First-principles data

1. C1 Ge4 Si5 [R3m, No. 160]: GFN1-xTB (tight binding) cell volume (hexagonal axes) 616.6 Å³, number of formula units Z 3